At the r2SCAN level, LaIrSn2 in Immm shows an imaginary part of the interband dielectric function at 3 eV of 14 and an imaginary part of the interband dielectric function at 5 eV of 11.
According to r2SCAN, Sn2Ga5In4 in P2/m, #10 has an imaginary part of the interband dielectric function at 3 eV of 7.9 and an imaginary part of the interband dielectric function at 5 eV of 2.1.
At the r2SCAN level, La2ScPt3Sn4 in P-4m2 shows an imaginary part of the interband dielectric function at 3 eV of 11 and an imaginary part of the interband dielectric function at 5 eV of 8.5.
According to r2SCAN, Au3Sr2Ge in Pmm2, #25 has an imaginary part of the interband dielectric function at 3 eV of 6.0 and an imaginary part of the interband dielectric function at 5 eV of 5.1.
According to r2SCAN, Ni6NbMg in P4/mmm, #123 has an imaginary part of the interband dielectric function at 3 eV of 18 and an imaginary part of the interband dielectric function at 5 eV of 6.5.
According to r2SCAN, Ga3FeBa in Pm-3m, #221 has an imaginary part of the interband dielectric function at 0.5 eV of 11, an imaginary part of the interband dielectric function at 0.75 eV of 9.2, an imaginary part of the interband dielectric function at 1 eV of 22, an imaginary part of the interband dielectric function at 1.25 eV of 18, an imaginary part of the interband dielectric function at 1.5 eV of 25 and an imaginary part of the interband dielectric function at 2 eV of 26.
According to r2SCAN, AlPtEr in Pnma, #62 has an imaginary part of the interband dielectric function at 3 eV of 12 and an imaginary part of the interband dielectric function at 5 eV of 6.7.
According to r2SCAN+rVV10, NaTlTe2 in P-6m2 has an imaginary part of the interband dielectric function at 0.5 eV of 14, an imaginary part of the interband dielectric function at 0.75 eV of 15, an imaginary part of the interband dielectric function at 1 eV of 14, an imaginary part of the interband dielectric function at 1.25 eV of 14, an imaginary part of the interband dielectric function at 1.5 eV of 12 and an imaginary part of the interband dielectric function at 2 eV of 5.2.
According to r2SCAN, Al2Au3Ca2 in Cmcm, #63 has an imaginary part of the interband dielectric function at 0.5 eV of 103, an imaginary part of the interband dielectric function at 0.75 eV of 59, an imaginary part of the interband dielectric function at 1 eV of 38, an imaginary part of the interband dielectric function at 1.25 eV of 26, an imaginary part of the interband dielectric function at 1.5 eV of 19 and an imaginary part of the interband dielectric function at 2 eV of 9.9.
According to r2SCAN, Ga3Rh4La2Ca in P-4m2, #115 has an imaginary part of the interband dielectric function at 3 eV of 14 and an imaginary part of the interband dielectric function at 5 eV of 5.5.
According to r2SCAN, GaZnCo in Pmmm, #47 has an imaginary part of the interband dielectric function at 0.5 eV of 25, an imaginary part of the interband dielectric function at 0.75 eV of 52, an imaginary part of the interband dielectric function at 1 eV of 76, an imaginary part of the interband dielectric function at 1.25 eV of 49, an imaginary part of the interband dielectric function at 1.5 eV of 23 and an imaginary part of the interband dielectric function at 2 eV of 13.
At the r2SCAN level, Sr3Pd4Al2 in C2/m shows an imaginary part of the interband dielectric function at 0.5 eV of 76, an imaginary part of the interband dielectric function at 0.75 eV of 51, an imaginary part of the interband dielectric function at 1 eV of 31, an imaginary part of the interband dielectric function at 1.25 eV of 17, an imaginary part of the interband dielectric function at 1.5 eV of 11 and an imaginary part of the interband dielectric function at 2 eV of 6.8.
At the r2SCAN level, Au2Hf4CN in P-3m1, #164 shows an imaginary part of the interband dielectric function at 3 eV of 11 and an imaginary part of the interband dielectric function at 5 eV of 6.8.
According to r2SCAN+rVV10, IrBa3Cl2 in C2/m, #12 has an imaginary part of the interband dielectric function at 3 eV of 8.0 and an imaginary part of the interband dielectric function at 5 eV of 4.4.
At the r2SCAN level, Ir3RhCa2Si4 in P-4m2, #115 shows an imaginary part of the interband dielectric function at 3 eV of 9.9 and an imaginary part of the interband dielectric function at 5 eV of 5.5.
At the r2SCAN level, Zn2Ru2CaC in P4/mmm, #123 shows an imaginary part of the interband dielectric function at 0.5 eV of 65, an imaginary part of the interband dielectric function at 0.75 eV of 40, an imaginary part of the interband dielectric function at 1 eV of 26, an imaginary part of the interband dielectric function at 1.25 eV of 14, an imaginary part of the interband dielectric function at 1.5 eV of 7.5 and an imaginary part of the interband dielectric function at 2 eV of 16.
According to r2SCAN, Mo3WB4 in Imm2, #44 has an imaginary part of the interband dielectric function at 0.5 eV of 82, an imaginary part of the interband dielectric function at 0.75 eV of 63, an imaginary part of the interband dielectric function at 1 eV of 53, an imaginary part of the interband dielectric function at 1.25 eV of 42, an imaginary part of the interband dielectric function at 1.5 eV of 33 and an imaginary part of the interband dielectric function at 2 eV of 29.
At the r2SCAN level, Ga2Cu2ZrHf in P-6m2, #187 shows an imaginary part of the interband dielectric function at 0.5 eV of 29, an imaginary part of the interband dielectric function at 0.75 eV of 37, an imaginary part of the interband dielectric function at 1 eV of 21, an imaginary part of the interband dielectric function at 1.25 eV of 28, an imaginary part of the interband dielectric function at 1.5 eV of 35 and an imaginary part of the interband dielectric function at 2 eV of 18.
At the r2SCAN level, PdIr2Rh in R-3m, #166 shows an imaginary part of the interband dielectric function at 0.5 eV of 266, an imaginary part of the interband dielectric function at 0.75 eV of 129, an imaginary part of the interband dielectric function at 1 eV of 75, an imaginary part of the interband dielectric function at 1.25 eV of 48, an imaginary part of the interband dielectric function at 1.5 eV of 39 and an imaginary part of the interband dielectric function at 2 eV of 28.
At the r2SCAN level, Zr2RhIr3Si4 in P-4m2 shows an imaginary part of the interband dielectric function at 0.5 eV of 52, an imaginary part of the interband dielectric function at 0.75 eV of 30, an imaginary part of the interband dielectric function at 1 eV of 21, an imaginary part of the interband dielectric function at 1.25 eV of 24, an imaginary part of the interband dielectric function at 1.5 eV of 20 and an imaginary part of the interband dielectric function at 2 eV of 16.
According to r2SCAN, Pt4La3Si2 in C2/m, #12 has an imaginary part of the interband dielectric function at 0.5 eV of 76, an imaginary part of the interband dielectric function at 0.75 eV of 55, an imaginary part of the interband dielectric function at 1 eV of 39, an imaginary part of the interband dielectric function at 1.25 eV of 27, an imaginary part of the interband dielectric function at 1.5 eV of 24 and an imaginary part of the interband dielectric function at 2 eV of 12.
According to r2SCAN, NiLaSi in P2_13, #198 has an imaginary part of the interband dielectric function at 0.5 eV of 57, an imaginary part of the interband dielectric function at 0.75 eV of 22, an imaginary part of the interband dielectric function at 1 eV of 22, an imaginary part of the interband dielectric function at 1.25 eV of 27, an imaginary part of the interband dielectric function at 1.5 eV of 32 and an imaginary part of the interband dielectric function at 2 eV of 23.
According to r2SCAN, Co2TmSi2 in I4/mmm, #139 has an imaginary part of the interband dielectric function at 0.5 eV of 46, an imaginary part of the interband dielectric function at 0.75 eV of 48, an imaginary part of the interband dielectric function at 1 eV of 30, an imaginary part of the interband dielectric function at 1.25 eV of 23, an imaginary part of the interband dielectric function at 1.5 eV of 18 and an imaginary part of the interband dielectric function at 2 eV of 14.
According to r2SCAN+rVV10, Bi2Sc2La2P in I4/mmm, #139 has an imaginary part of the interband dielectric function at 0.5 eV of 36, an imaginary part of the interband dielectric function at 0.75 eV of 17, an imaginary part of the interband dielectric function at 1 eV of 13, an imaginary part of the interband dielectric function at 1.25 eV of 12, an imaginary part of the interband dielectric function at 1.5 eV of 10 and an imaginary part of the interband dielectric function at 2 eV of 9.9.
At the r2SCAN level, InRh4Zr3 in Pmma, #51 shows an imaginary part of the interband dielectric function at 3 eV of 19 and an imaginary part of the interband dielectric function at 5 eV of 14.
According to r2SCAN, Zn6AgPt2 in C2/m, #12 has an imaginary part of the interband dielectric function at 3 eV of 9.5 and an imaginary part of the interband dielectric function at 5 eV of 6.3.
According to r2SCAN, Pt5AlSn in P4/mmm has an imaginary part of the interband dielectric function at 0.5 eV of 24, an imaginary part of the interband dielectric function at 0.75 eV of 20, an imaginary part of the interband dielectric function at 1 eV of 29, an imaginary part of the interband dielectric function at 1.25 eV of 49, an imaginary part of the interband dielectric function at 1.5 eV of 52 and an imaginary part of the interband dielectric function at 2 eV of 28.
At the r2SCAN level, perovskite-type Rh3ErB shows an imaginary part of the interband dielectric function at 0.5 eV of 18, an imaginary part of the interband dielectric function at 0.75 eV of 13, an imaginary part of the interband dielectric function at 1 eV of 13, an imaginary part of the interband dielectric function at 1.25 eV of 16, an imaginary part of the interband dielectric function at 1.5 eV of 15 and an imaginary part of the interband dielectric function at 2 eV of 27.
According to r2SCAN, Ir2TaGe2 in Pnnm, #58 has an imaginary part of the interband dielectric function at 0.5 eV of 8.3, an imaginary part of the interband dielectric function at 0.75 eV of 12, an imaginary part of the interband dielectric function at 1 eV of 12, an imaginary part of the interband dielectric function at 1.25 eV of 17, an imaginary part of the interband dielectric function at 1.5 eV of 21 and an imaginary part of the interband dielectric function at 2 eV of 18.
At the r2SCAN level, Al2Ni3 in P4/mmm, #123 shows an imaginary part of the interband dielectric function at 3 eV of 8.9 and an imaginary part of the interband dielectric function at 5 eV of 11.
At the r2SCAN level, In2Zr6N in Fm-3m, #225 shows an imaginary part of the interband dielectric function at 3 eV of 15 and an imaginary part of the interband dielectric function at 5 eV of 8.1.
According to r2SCAN, ScHfZn6 in Amm2 has an imaginary part of the interband dielectric function at 3 eV of 14 and an imaginary part of the interband dielectric function at 5 eV of 10.